First-principles data

Task: estimate the r²SCAN shifted to the HSE06 gap result for P2 S6 Sr2 [P2_1/c, No. 14].
Answer: real part of the refractive index for E ∥ b at 589 nm 2.24, RI at 589 nm (vibration direction 46° from a) 2.27 and principal refractive index at 589 nm (axis inclined 12° to c) 2.31